DFT results

Task: estimate the DFT-r2SCAN result for Ti3Ni2Pd (P4/mmm, #123).
Answer: unit cell volume 85.14 Å³ and number of formula units Z 1

Q: What does r2SCAN+U give for Sr3VO5 (Pnma, #62)?
A: The cell volume (36 atoms) is 553.7 Å³.

Q: What does DFT-r2SCAN give for Ca3Cu3Ga6Sn2Si (C2, #5)?
A: The cell volume V (30 atoms) is 587.0 Å³.

Q: What does HSE12s give for Zr4NiGa (P4/mcc, #124)?
A: The cell volume is 233.2 Å³, the number of atoms in the cell is 12 and the volume per atom is 19.43 Å³.

Q: What does PET-OMat-S (machine-learned potential) give for Pb2GeSi (C2/m)?
A: The unit cell volume is 472.6 Å³ and the number of formula units Z is 4.

Q: What does r2SCAN+rVV10 give for CaRhNiGa2 (I-4m2, #119)?
A: The cell volume is 170.9 Å³ and the number of formula units Z is 2.

Task: estimate the B3LYP result for tetragonal tungsten disilicide (I4/mmm, #139).
Answer: unit-cell volume (Z = 2) 82.98 Å³ and volume per atom 13.83 Å³

Q: What does r2SCAN+rVV10 give for Cs3SiB11H2 (I4mm, #107)?
A: The unit-cell volume (34 atoms) is 484.2 Å³.

Task: estimate the DFT-PBEsol result for Sr2LaRuO6 (P-1, #2).
Answer: cell volume V (10 atoms) 144.9 Å³

Task: estimate the DFT (LDA) result for BeZn2SeTe2 (P6_3mc, #186).
Answer: volume of the conventional unit cell 281.5 Å³, number of atoms in the cell 12 and volume per atom 23.46 Å³

Task: estimate the PET-OMAD-S (machine-learned potential) result for Al3Ta3N8 (R-3m, #166).
Answer: volume of the unit cell (hexagonal axes, Z = 3) 453.8 Å³ and volume per atom 10.81 Å³

Task: estimate the DFT-PBE result for CaFeN2 (I-42d).
Answer: unit cell volume (Z = 4) 198.7 Å³ and volume per atom 12.42 Å³

Q: What does PET-MAD-S 1.6 (machine-learned potential) give for Zn2SeS (P-4m2, #115)?
A: The unit cell volume is 84.52 Å³, the number of formula units Z is 1 and the volume per atom is 21.13 Å³.

Q: What does DFT-HSE06 give for GaAl4Sb5 (Imm2)?
A: The unit cell volume (20 atoms) is 586.0 Å³.

Task: estimate the DFT-r2SCAN result for LaNbRh2Sb2 (Pmn21).
Answer: unit cell volume 272.0 Å³, number of formula units Z 2 and volume per atom 22.67 Å³

Q: What does DFT-r2SCAN give for β-mercury sulfide?
A: The unit cell volume (Z = 4) is 208.3 Å³.

Task: estimate the DFT-r2SCAN result for Ag3In4O8 (R-3m, #166).
Answer: cell volume (hexagonal axes) 703.8 Å³, number of formula units Z 3 and volume per atom 15.64 Å³

Task: estimate the DFT (LDA) result for ZrSnO4 (Cmmm, #65).
Answer: unit cell volume 144.8 Å³, number of atoms in the cell 12 and volume per atom 12.07 Å³

Q: What does rev-vdW-DF2 give for SnBrI (P3m1, #156)?
A: The volume of the unit cell (3 atoms) is 111.7 Å³.

Q: What does DFT-r2SCAN give for Be6BO6N (R3m, #160)?
A: The unit cell volume (hexagonal axes, Z = 3) is 281.0 Å³.

Task: estimate the DFT-r2SCAN result for ordered PtGe0.5Si0.5 (Pmc2_1, #26).
Answer: unit cell volume (8 atoms) 126.4 Å³ and volume per atom 15.80 Å³

Task: estimate the DFT-HSE06 result for LaBiAl2O6 (Imm2, #44).
Answer: unit cell volume (Z = 2) 218.6 Å³

Q: What does PET-OMat-S (machine-learned potential) give for BeIn2SiN4 (I-42m, #121)?
A: The unit cell volume is 191.0 Å³ and the number of atoms in the cell is 16.

Q: What does rev-vdW-DF2 give for WCu (P4/mmm, #123)?
A: The conventional cell volume is 27.87 Å³ and the number of formula units Z is 1.